Simulation summary

formula	symmetry	functional	result
AgCu<sub>2</sub>Sn	P-6m2	PET-OMAD-S (machine-learned potential)	conventional cell volume 69.11 Å³; number of formula units Z 1
Zn<sub>2</sub>SbI	Pna2<sub>1</sub>	r2SCAN	conventional cell volume 497.3 Å³; number of formula units Z 4
HfSeTe	P-6m2	rev-vdW-DF2	unit cell volume (Z = 2) 163.8 Å³
Cs2TiF6	P-3m1	LDA+U	unit-cell volume 148.3 Å³; number of atoms in the cell 9; volume per atom 16.48 Å³
Mg4RhPd2Au	R-3m	vdW-DF-cx	volume of the unit cell (hexagonal axes) 378.0 Å³; number of formula units Z 3
Sc2VRh5B2	P4/mbm	r2SCAN	unit-cell volume 265.0 Å³; number of atoms in the cell 20; volume per atom 13.25 Å³
RbAlSbH	P3m1	LDA	cell volume V 99.31 Å³; number of atoms in the cell 4; volume per atom 24.83 Å³
La<sub>7</sub>ScMo<sub>6</sub>O<sub>30</sub>	R-3	r2SCAN+U	unit cell volume (hexagonal axes, 132 atoms) 1732 Å³